crystal, space group, system, theory, remark, result
trigonal Sc5Hf6B10C6, P-3m1, -, r2SCAN+rVV10, -, compression modulus 214 GPa
cubic SrTl(110) on orthorhombic SrSnO3(001), -, -, r2SCAN+rVV10, this method failed a lab check: work of separation, interfacial work of separation 2.04 J/m^2
Mg3BN3, P63/m, at 300 K, r2SCAN, -, "lattice contribution to the thermal conductivity parallel to a 14 W/mK; κL along b 14 W/mK; κL,c 14 W/mK"
NbTi2SSe5, P3m1, +2% biaxial strain in the (0001) plane, r2SCAN+rVV10, -, mean atomic volume 22.2 Å^3/atom
rhombohedral PuCl3, R-3, -, r2SCAN+rVV10, -, 6d-projected electron count per Pu site in the occupied bands 1.7; 5f-projected electron count per Pu site in the occupied bands 5.3; band center ε_5f − E_VBM of occupied Pu states -0.57 eV; 3p-projected electron count per Cl site in the occupied bands 5.3; band center ε_3p − E_VBM of occupied Cl states -3.48 eV
ZrSeS/MoSe2 van der Waals heterostructure, -, -, r2SCAN+rVV10 with HSE06 band edges, this method failed a lab check: barrier for holes, valence band discontinuity ΔEv (positive if higher in the bottom layer) 0.597 eV
hexagonal Ho5Ir3, P6_3/mcm, -, r2SCAN, -, DOS(EF) (with SOC) 0.57 per eV per atom
cubic Co21Ga2B6, Fm-3m, -, r2SCAN, -, Co-3d N(EF) per eV per Co atom 1.08; Ga-4s N(EF) per eV per Ga atom 0.054; Ga-4p N(EF) per eV per Ga atom 0.21; B-2p N(EF) per eV per B atom 0.20
tetragonal SrCrO2, P4/mmm, (100) in-plane biaxial strain of +2%, optPBE-vdW, -, total magnetic moment per atom 0.00 μB/atom
tetragonal NbRh5Zn4, P4/mmm, -, r2SCAN, -, compression modulus 189 GPa
cubic Zr6CdIn, Pm-3, 1/1 SL, HSE06, -, calculated bandgap 0.00 eV
monoclinic BiNi2Te3, C2/m, -, r2SCAN+rVV10, -, ⟨q_Bader⟩(Bi) 0.46 e; ⟨q_Bader⟩(Ni) -0.04 e; ⟨q_Bader⟩(Te) -0.13 e